First-principles data

formula  space group  functional  result
Sc2PtZn  P4/mmm, no. 123  r²SCAN  principal EFG component Vzz at the Sc site 0.01 ×10²¹ V/m²; principal EFG component Vzz at the Zn site 1.96 ×10²¹ V/m²; Zn-site field-gradient asymmetry parameter 0.00; unsigned quadrupole coupling constant (QCC) of Zn 5.79 MHz; highest Zn NQR frequency 1.74 MHz
NaW2O2Cl6  Imm2, no. 44  r2SCAN+U+rVV10  principal EFG component Vzz at the Na site 0.17 ×10²¹ V/m²; Na-site field-gradient asymmetry parameter 0.27; unsigned quadrupole coupling constant (QCC) of Na 0.432 MHz; highest Na NQR frequency 0.218 MHz
K2AuAlCl6  C2  r2SCAN+rVV10  principal EFG component Vzz at the K site 1.65 ×10²¹ V/m²; K-site field-gradient asymmetry parameter 0.30; unsigned quadrupole coupling constant (QCC) of K 2.40 MHz; highest K NQR frequency 1.22 MHz; principal EFG component Vzz at the Al site -0.31 ×10²¹ V/m²; Al-site field-gradient asymmetry parameter 0.65
Pb4ZnTiNb2O12  Pm, no. 6  r²SCAN  principal EFG component Vzz at the Zn site 10.6 ×10²¹ V/m²; Zn-site field-gradient asymmetry parameter 0.37; unsigned quadrupole coupling constant (QCC) of Zn 31.4 MHz; highest Zn NQR frequency 9.18 MHz; principal EFG component Vzz at the Ti site -2.12 ×10²¹ V/m²; Ti-site field-gradient asymmetry parameter 0.67